tetragonal WAl₂O₆ in P4₂/mnm, temperature: 300, grain: 20; Boltzmann equation in r2SCAN+U; Tr(κ_ph)/3 at 300 K from the phonon Boltzmann equation at the r2SCAN+U level: 15.33 W/mK; lattice thermal conductivity along the least conductive direction at 300 K (BTE, r2SCAN+U): 14.43 W/mK; κ_lat anisotropy ratio (max/min) at 300 K from BTE calculations using r2SCAN with a Hubbard U correction: 1.09; average frequency-normalised phonon broadening at 300 K from r2SCAN+U Boltzmann transport calculations: 1.30 %; wave-like tunneling fraction of the lattice thermal conductivity at 300 K from the Boltzmann transport equation with r2SCAN+U: 4.00 %; κ_l,avg at T = 300 K and grain size d = 20 nm from r²SCAN+U: 5.4 W/mK